Nb3B2 [P4/mbm] / r2SCAN / conventional cell volume: 126.9 Å³ / number of atoms in the cell: 10
InGaAl2O6 [C2/c] / r2SCAN / cell volume: 463.6 Å³ / number of formula units Z: 4
TaNbWMo [P4/nmm] / PBEsol / conventional cell volume: 131.3 Å³ / number of formula units Z: 2
hafnium tribromide (HfBr$_{3}$) [P6$_{3}$/mcm] / r2SCAN+rVV10 / cell volume V: 238.8 Å³ / number of formula units Z: 2
InBN$_{2}$ [R3] / PBE+D3(BJ) / unit cell volume (hexagonal axes, Z = 9): 447.0 Å³
Ga$_{2}$In$_{4}$N$_{3}$As$_{3}$ [Pmm2] / HSE06 / volume of the conventional unit cell: 234.6 Å³ / number of atoms in the cell: 12 / volume per atom: 19.55 Å³
Li$_{4}$Mg$_{2}$GeSi$_{3}$Te$_{4}$Se$_{8}$ [P1] / r2SCANh / conventional cell volume: 584.3 Å³ / number of atoms in the cell: 22
HfSiS [P4/nmm] / rVV10 / volume of the conventional unit cell (Z = 2): 102.6 Å³
YO2 [P-1] / r2SCAN / cell volume: 121.6 Å³ / number of atoms in the cell: 9 / volume per atom: 13.51 Å³
Ag$_{4}$TeO$_{5}$ [I4/m] / PBEsol / cell volume: 268.3 Å³ / number of formula units Z: 2
SiC2O6 [C222] / SevenNet-0+D3(BJ) (machine-learned potential) / unit cell volume: 179.5 Å³ / number of formula units Z: 2
Na6ZnS4 [P63mc] / r2SCAN / conventional cell volume: 466.1 Å³ / number of atoms in the cell: 22
Ni$_{3}$ZnN [Cmcm] / r2SCAN / unit-cell volume: 204.2 Å³ / number of formula units Z: 4
Ba$_{2}$V$_{2}$Ni$_{2}$As$_{3}$P [C2] / PBEsol / unit cell volume: 397.8 Å³ / number of atoms in the cell: 20
Cs$_{2}$KLaF$_{6}$ [I4/m] / r2SCAN / conventional cell volume: 451.2 Å³ / number of formula units Z: 2
Sc5FeGe2 [Cmcm] / PBEsol / conventional cell volume: 602.9 Å³ / number of atoms in the cell: 32 / volume per atom: 18.84 Å³
CoSb2-type iridium pernitride / PBEsol / cell volume V (12 atoms): 109.2 Å³ / volume per atom: 9.098 Å³
CuBiHfS$_{4}$ [Imma] / r2SCAN+rVV10 / conventional cell volume (Z = 4): 611.2 Å³ / volume per atom: 21.83 Å³
lithium nitridoferrate(II) (Li$_{4}$FeN$_{2}$) [Immm] / r2SCAN (remark: doubtful: this method may have relaxed the cell to another structure than the given one) / volume of the unit cell: 173.4 Å³ / number of formula units Z: 2 / volume per atom: 12.38 Å³
WMoGe$_{2}$ [P-3m1] / MACE-MPA-0 (machine-learned potential) / unit cell volume: 62.98 Å³ / number of atoms in the cell: 4
magnesium antimonate (MgSb$_{2}$O$_{6}$) [P-31m] / HSE06 / unit-cell volume: 105.1 Å³ / number of formula units Z: 1
Mo$_{7}$Ge [Pm-3] / r2SCAN / unit cell volume (Z = 1): 124.1 Å³
ZnGa$_{4}$P$_{4}$S [R3m] / r2SCAN+SOC / volume of the unit cell (hexagonal axes): 604.8 Å³ / number of atoms in the cell: 30 / volume per atom: 20.16 Å³
D024 TiNi$_{3}$ / LDA / unit-cell volume: 174.5 Å³ / number of formula units Z: 4